DFT results

Calculations on O$_6$Sr$_2$TaW [Fm$\bar{3}$m, #225] with r²SCAN+U yield a mean net atomic charge of Sr from Bader analysis of 1.65 e, a mean net atomic charge of Ta from Bader analysis of 2.93 e, a mean net atomic charge of W from Bader analysis of 2.12 e and a mean net atomic charge of O from Bader analysis of -1.39 e.
Calculations on Rh$_2$S$_3$ (rhodium sesquisulfide) [R$\bar{3}$c, #167] (300 K) with r2SCAN yield a lattice heat conductivity of 26 W/m-K, a lattice thermal conductivity without isotope scattering of 26 W/m-K, a lattice thermal conductivity including grain-boundary scattering (100 nm grains) of 12 W/m-K, a lattice thermal diffusivity of 12 mm²/s, a volumetric specific heat at constant volume of 2.18 MJ/(m³ K) and a heat-capacity-weighted anharmonic linewidth-to-frequency ratio in percent of 0.39.
With r2SCAN, we obtain for CaCu$_5$Ga$_2$ [Immm, #71] a DOS(E$_F$) of 0.39 per eV per atom.
With r2SCAN, we obtain for the 121Sb Mössbauer spectrum of F$_5$SbZn [P2$_1$/c, #14] a Sb isomer shift relative to InSb of -8.03 mm/s, an e²qQ for Sb of 10.75 mm/s, an antimony electric field gradient (V$_{zz}$) of -24.5 ×10²¹ V/m² and an antimony electric field gradient (EFG) asymmetry parameter of 0.04.
With r2SCAN, we obtain for C$_2$Mn$_3$ [Pnma, #62] a Mn 3d PDOS at E$_F$ (states/eV/Mn atom) of 0.61 and a C 2p PDOS at E$_F$ (states/eV/C atom) of 0.18.
With r²SCAN+rVV10, we obtain for NiRu$_2$W$_3$ [P4/mmm, #123] a N(E) within ~0.2 eV of E$_F$ of 0.872 states/eV per atom.
Calculations on Cu$_6$MoZn [P4/mmm, #123] with PBEsol yield a frequency of the lowest Γ-point optical mode (negative values denote imaginary frequencies) of 126.6 cm-1.
With r2SCAN, we obtain for the amorphous-SiO$_2$/mostly crystalline HfO$_2$ interface with an oxide layer of Ba and Mg in a 75:25 ratio (remark: a learned potential made the glass) a change in threshold voltage of -1.314 V, a thickness increment Δt of 2.721 Å and a formation energy per cation from the crystalline oxide of -1.137 eV.
With r²SCAN+rVV10, we obtain for NaAgSbBr6 [P312] a sodium electric field gradient (V$_{zz}$) of -0.05 ×10²¹ V/m², a sodium electric field gradient (EFG) asymmetry parameter of 0.00, a Na quadrupolar coupling constant C$_Q$ (absolute value) of 0.132 MHz, a highest NQR transition frequency for Na of 0.066 MHz, a silver electric field gradient (V$_{zz}$) of 0.76 ×10²¹ V/m² and a silver electric field gradient (EFG) asymmetry parameter of 0.00.
With r2SCAN, we obtain for Co$_4$SnU [F$\bar{4}$3m, #216] a formation energy per atom of 0.07 eV/atom.
Calculations on YScO2Se [P21/m] with r²SCAN with HSE06 band edges yield a Fermi-level limit for hole doping measured upward from the top of the valence band of 0.32 eV and an n-type pinning energy below the conduction band minimum of -0.26 eV.
With r2SCAN, we obtain for Ba$_4$HfO$_6$ [R$\bar{3}$c, #167] a root mean square atomic displacement (Ba, ∥ c, 298 K) of 0.093 Å, a r.m.s. amplitude of thermal vibration of Ba transverse to the c-axis at T = 298 K of 0.097 Å, a root mean square atomic displacement (Hf, ∥ c, 298 K) of 0.065 Å, a r.m.s. amplitude of thermal vibration of Hf transverse to the c-axis at T = 298 K of 0.072 Å, a root mean square atomic displacement (O, ∥ c, 298 K) of 0.095 Å and a r.m.s. amplitude of thermal vibration of O transverse to the c-axis at T = 298 K of 0.101 Å.
Calculations on MnMoOsZn [F$\bar{4}$3m, #216] with MACE-MPA-0 (machine-learned potential) yield a frequency of the lowest Γ-point optical mode (negative values denote imaginary frequencies) of 128.9 cm-1.
With HSE06, we obtain for Cs$_3$Se$_6$TlU$_2$ [C2/m, #12] a calculated E$_g$^dir of 1.72 eV.
With r2SCAN, we obtain for LaNRuSi [P4/nmm, #129] a real permittivity ε′ at 633 nm of 7.7 and an ε$_2$ at 633 nm of 8.4.
Calculations on CsFH$_2$Mg [P4/mmm, #123] with r²SCAN+D3(BJ)-ATM yield a formation energy per atom of -1.35 eV/atom.